Computed values

compound; space group; functional; σ_abs/V for a small spherical nanoparticle in water at λ = 400–700 nm [μm²/μm³]; σ_abs/V for a small spherical nanoparticle in water at λ = 700–1350 nm [μm²/μm³]
monoclinic Y₄SnTe₂Se; P2/m; r2SCAN+rVV10; 17; 14